r2SCAN+rVV10 predicts that CuPd2F6 (space group No. 15) has a formation energy per atom of -1.41 eV per atom.
HSE gives Cd6Te5Se (space group Cm) (+2.25% biaxial strain in the (010) plane) a wavenumber of the lowest-lying optical phonon at the Brillouin zone centre (negative if imaginary) of 29.69 cm⁻¹.
r2SCAN+U predicts that Bi2NiSnO6 (space group No. 14) has a stiffness coefficient c11 of 239 GPa, a stiffness coefficient c12 of 116 GPa, a stiffness coefficient c13 of 118 GPa, a stiffness coefficient c22 of 231 GPa, a stiffness coefficient c23 of 129 GPa and a stiffness coefficient c33 of 240 GPa.
r2SCAN with the coupling to phonons predicts that Ti2Ga3Al (space group Cmmm) has a γ (r2SCAN, with SOC correction if any) of 6.05 mJ/(mol K²).